With r2SCANh, we obtain for Mg3ZnSTe3 (R3m) a strong-absorption onset (α = 10 μm⁻¹) of 3.855 eV, an optical reflectivity at a wavelength of 589 nm of 17.48 %, a refractive index at 589 nm of 2.437, a k (589 nm) of 0.000, a refractive index at 193 nm of 2.022 and a k (193 nm) of 2.100.

With PBEsol0, we obtain for NaBaAgHfS4 (P-42c, No. 112) a strong-absorption onset (α = 10 μm⁻¹) of 4.099 eV, an optical reflectivity at a wavelength of 589 nm of 14.59 %, a refractive index at 589 nm of 2.236, a k (589 nm) of 0.000, a refractive index at 193 nm of 2.419 and a k (193 nm) of 1.452.

Calculations on rocksaline MgMoN2 ([11-20]–[0001] shear strain: +4.5%) with DFT (r2SCAN) yield a strong-absorption onset (α = 10 μm⁻¹) of 2.228 eV, an optical reflectivity at a wavelength of 589 nm of 37.53 %, a refractive index at 589 nm of 4.144, a k (589 nm) of 0.274, a refractive index at 193 nm of 2.425 and a k (193 nm) of 2.068.

With TASK, we obtain for BaSrMgH6 (P3m1, No. 156) a strong-absorption onset (α = 10 μm⁻¹) of 5.099 eV, an optical reflectivity at a wavelength of 589 nm of 9.794 %, a refractive index at 589 nm of 1.911, a k (589 nm) of 0.000, a refractive index at 193 nm of 2.391 and a k (193 nm) of 1.062.

With SCAN0, we obtain for AgAlGeS4 (I-4, No. 82) a strong-absorption onset (α = 10 μm⁻¹) of 4.422 eV, an optical reflectivity at a wavelength of 589 nm of 16.69 %, a refractive index at 589 nm of 2.381, a k (589 nm) of 0.000, a refractive index at 193 nm of 2.972 and a k (193 nm) of 1.251.

With DFT (r2SCAN), we obtain for KAsS2 (P-3m1, No. 164) a strong-absorption onset (α = 10 μm⁻¹) of 2.116 eV, an optical reflectivity at a wavelength of 589 nm of 37.98 %, a refractive index at 589 nm of 4.158, a k (589 nm) of 0.461, a refractive index at 193 nm of 0.532 and a k (193 nm) of 1.679.

With SCAN+rVV10, we obtain for Cs2LaYO4 (P2/m, No. 10) a strong-absorption onset (α = 10 μm⁻¹) of 5.094 eV, an optical reflectivity at a wavelength of 589 nm of 11.58 %, a refractive index at 589 nm of 2.032, a k (589 nm) of 0.000, a refractive index at 193 nm of 2.502 and a k (193 nm) of 0.749.

With hybrid DFT (HSE06), we obtain for Ga4NPAs2 (P-4m2, No. 115) a strong-absorption onset (α = 10 μm⁻¹) of 2.383 eV, an optical reflectivity at a wavelength of 589 nm of 29.23 %, a refractive index at 589 nm of 3.319, a k (589 nm) of 0.326, a refractive index at 193 nm of 2.013 and a k (193 nm) of 2.735.